Calculated properties

According to r²SCAN with HSE06 band edges, an Al dopant on a Ge site (Al_{Ge}) in hexagonal AgDy3GeS7 [P6_3, hexagonal] (in the growth that favours it most) has a formation energy (E_F = E_g/2) of 0.13 eV.
At the r²SCAN with HSE06 band edges level, Zn on Ba's site in Ba3ZnNb2O9 [P-3m1] (site 2d at 1/3 2/3 0.34, in the growth that favours it most) (remark: further charges may be stable) shows a formation energy (E_F = E_g/2) of 2.04 eV.
According to r²SCAN with HSE06 band edges, a Zr dopant on a Li site (Zr_{Li}) in rhombohedral LiNbO3 [R3c, rhombohedral] (in the growth that favours it most) (remark: further charges may be stable) has a formation energy (E_F = E_g/2) of -3.21 eV.
According to r²SCAN with HSE06 band edges, a vacancy on the In sublattice (V_{In}) in tetragonal AlInP2 [P-4m2, tetragonal] (in the growth that favours it most) has a formation energy (E_F = E_g/2) of 3.33 eV.
At the r²SCAN+rVV10 with HSE06 band edges level, I on Se's site in Si2Se [Cmcm] (in the growth that favours it most) shows a formation energy (E_F = E_g/2) of 1.72 eV.
At the r²SCAN with HSE06 band edges level, a substitutional Nd impurity at the Sn site in orthorhombic Al4SnO7 [Pmn2_1] (under the most favorable growth conditions for the defect) (remark: further charges may be stable) shows a formation energy (E_F = E_g/2) of 0.93 eV.
At the r²SCAN with HSE06 band edges level, a Hf dopant on a La site (Hf_{La}) in monoclinic AgLa3O6 [P2/m, monoclinic] (site 2n at 0.39 0.5 0.23, in equilibrium with the phases into which the crystal would decompose) (remark: further charges may be stable) shows a formation energy (E_F = E_g/2) of 1.08 eV.
At the r²SCAN+rVV10 with HSE06 band edges level, H in an interstitial position (H_{i}) in hexagonal MoS4W [P-6m2, hexagonal] (in the growth that favours it most) (remark: further charges may be stable) shows a formation energy (E_F = E_g/2) of 2.06 eV.
According to r²SCAN with HSE06 band edges, an As interstitial (As_{i}) in orthorhombic As3LaZn3 [Pnma, orthorhombic] (in the growth that favours it most) has a formation energy (E_F = E_g/2) of 2.09 eV.
At the r²SCAN with HSE06 band edges level, a Zr dopant on an Y site (Zr_{Y}) in tetragonal As2LaO2YZn2 [P4mm, tetragonal] (in the growth that favours it most) shows a formation energy (E_F = E_g/2) of 0.87 eV.
According to r²SCAN with HSE06 band edges, Al on Mg's site in MgBeSn2P4 [I-4] (in the growth that favours it most) has a formation energy (E_F = E_g/2) of 0.02 eV.
At the r²SCAN with HSE06 band edges level, a P dopant on a Si site (P_{Si}) in triclinic CaO5Si2 [P-1, triclinic] (site 2i at 0.37 0.3 0.93, in the growth that favours it most) shows a formation energy (E_F = E_g/2) of 0.86 eV.